DFT results

V3(P2O7)2 (P2_1/c) by r2SCAN+U => net magnetic moment 0.00 μB/formula unit
ZnNiGeO4 (P4122) by r2SCAN+U => net magnetic moment 0.00 μB/formula unit
Fe2Co3PtNi2 (Cmmm) by WC (remark: another spin order may be lower) => net magnetic moment 12.14 μB/formula unit
Zr3TaOs3Si2 (P-62m) by DFT-r2SCAN => net magnetic moment 0.00 μB/formula unit
CaAg2Bi2 (Cmcm) by DFT-r2SCAN => net magnetic moment 0.00 μB/formula unit
FeCo4Ni4 (I4/mmm) by DFT-PBEsol => net magnetic moment 11.53 μB/formula unit
TbCo4B4 (P4_2/nmc) by DFT-PBE (remark: 4f moments left out) => net magnetic moment 0.00 μB/formula unit
CoAg (P-6m2) by LDA (VWN) (remark: another spin order may be lower) => net magnetic moment 1.68 μB/formula unit
V3AgZn8 (P4/mmm) by DFT (LDA) (remark: another spin order may be lower) => net magnetic moment 1.09 μB/formula unit
Li4ReO5 (I4/m) by DFT-r2SCAN => net magnetic moment 0.00 μB/formula unit
Li2WO4 (P2_1/c) by DFT-HSE06 => net magnetic moment 0.00 μB/formula unit
BaY3Ir (P2_1/m) by DFT-r2SCAN => net magnetic moment 0.00 μB/formula unit
Sb2RuAlO6 (C2/m) by DFT-PBE (remark: another spin order may be lower) => net magnetic moment 0.55 μB/formula unit
NdSbO4 (C2/c) by DFT-HSE06 (remark: 4f moments left out) => net magnetic moment 0.00 μB/formula unit
FeGe2 (I4/mcm) by optB88-vdW (remark: in its own antiferromagnetic order) => net magnetic moment 0.00 μB/formula unit
rutile VO2 (P42/mnm) by OFR2 => net magnetic moment 1.00 μB/formula unit
AgCd2AlSe4 (Pmn21) by HSE06+D3 => net magnetic moment 0.00 μB/formula unit
Co3Si (Cmcm) by DFT-r2SCAN => net magnetic moment 3.41 μB/formula unit
TlCl (Cmcm) by r2SCAN+rVV10 => net magnetic moment 0.00 μB/formula unit
MgScCo4 (F-43m) by DFT (LDA) => net magnetic moment 4.11 μB/formula unit
InGaSn2 (I-42d) by r2SCAN+rVV10 => net magnetic moment 0.00 μB/formula unit
Ti2TaB6 (R-3m) by DFT-r2SCAN => net magnetic moment 0.00 μB/formula unit
NdMnReO6 (P2_1) by r2SCAN+U (remark: 4f moments left out) => net magnetic moment 0.00 μB/formula unit
Hf2TiCo3Ge2Si (Pm) by RPBE (remark: doubtful; another spin order may be lower) => net magnetic moment 0.68 μB/formula unit
VSnS3Se (P3m1) by r2SCAN+D3(BJ) (remark: another spin order may be lower) => net magnetic moment 1.17 μB/formula unit
Ni4Ga2AlSi4P (P-42m) by revTPSS => net magnetic moment 0.00 μB/formula unit
Sb2Si2O7 (Imm2) by DFT-HSE06 => net magnetic moment 0.00 μB/formula unit
SbAsTe3 (C2/m) by r2SCAN+rVV10 => net magnetic moment 0.00 μB/formula unit
ZrTe5 (Cmcm) by optB86b-vdW => net magnetic moment 0.00 μB/formula unit
Ba3Ni4Ge16 (I4/mmm) by DFT-PBE => net magnetic moment 0.00 μB/formula unit
Ba2Ru2Cu4P5 (P4/mmm) by DFT-r2SCAN => net magnetic moment 0.00 μB/formula unit
GeSe (P6_3mc) by HSEsol => net magnetic moment 0.00 μB/formula unit